Computed values

[phonons alone in r²SCAN, at 300 K] Nb3SiC3 (space group P6_3/mmc, hexagonal): electron λ_mfp (300 K, r2SCAN) = 3.2 nm
[phonons alone in r²SCAN, at 300 K] Sr2PdCu (space group P2_1/m, monoclinic): electron λ_mfp (300 K, r2SCAN) = 16.9 nm